Simulation summary

Ti$_{2}$Sn (P6$_{3}$/mmc)
functional: PBEsol, quasi-harmonic to first order, at constant pressure, with the electrons' part, if any
heat capacity at constant pressure at 300 K by PBEsol: 72.6 J/(mol K)

TmPd2Si2 (I4/mmm)
functional: PBEsol, quasi-harmonic to first order, at constant pressure, with the electrons' part, if any
heat capacity at constant pressure at 300 K by PBEsol: 118.0 J/(mol K)

Ir5Zn2GeB2 (P4/mbm)
functional: PBEsol, quasi-harmonic to first order, at constant pressure, with the electrons' part, if any
heat capacity at constant pressure at 300 K by PBEsol: 227 J/(mol K)

Nb$_{2}$C (P$\bar{3}$m1)
functional: PBEsol, quasi-harmonic to first order, at constant pressure
heat capacity at constant pressure at 300 K by PBEsol: 60.0 J/(mol K)
observed: Nb2C (phase not stated): heat capacity 60.54 J/(mol K) (300 K)

Hf$_{2}$Zr$_{3}$Ir$_{3}$H (P6$_{3}$/mcm)
functional: PBEsol, quasi-harmonic to first order, at constant pressure, with the electrons' part, if any
heat capacity at constant pressure at 300 K by PBEsol: 214.2 J/(mol K)

Hf4Zr4N (P3m1)
functional: PBEsol, quasi-harmonic to first order, at constant pressure
heat capacity at constant pressure at 300 K by PBEsol: 214.2 J/(mol K)

HoPd5Ge (P4/mmm)
functional: PBEsol, quasi-harmonic to first order, at constant pressure, with the electrons' part, if any
heat capacity at constant pressure at 300 K by PBEsol: 170.8 J/(mol K)

La$_{4}$PdTl$_{12}$ (Im$\bar{3}$m)
functional: PBEsol, quasi-harmonic to first order, at constant pressure, with the electrons' part, if any
heat capacity at constant pressure at 300 K by PBEsol: 440 J/(mol K)

BaSi$_{2}$ (R$\bar{3}$m)
functional: PBEsol, quasi-harmonic to first order, at constant pressure, with the electrons' part, if any
heat capacity at constant pressure at 300 K by PBEsol: 69.9 J/(mol K)

Mg$_{2}$Rh$_{5}$GaB$_{2}$ (P4/mbm)
functional: PBEsol, quasi-harmonic to first order, at constant pressure, with the electrons' part, if any
heat capacity at constant pressure at 300 K by PBEsol: 222 J/(mol K)

LuNi$_{2}$In (Fm$\bar{3}$m)
functional: PBEsol, quasi-harmonic to first order, at constant pressure, with the electrons' part, if any
heat capacity at constant pressure at 300 K by PBEsol: 100.8 J/(mol K)

PaB$_{2}$ (P6/mmm)
functional: PBEsol, quasi-harmonic to first order, at constant pressure
heat capacity at constant pressure at 300 K by PBEsol: 53.7 J/(mol K)